Q: What does PBE+U give for perovskite KVF₃ in Pm3̄m (remark: not the ground state)?
A: The total magnetic moment per atom is 0.60 μB per atom.